We ran RPA@r²SCAN on RhMnZr2 (No. 65) and found that its total energy with respect to the P4/mmm configuration with 33% unlike-atom pairs is 27.17 meV per atom.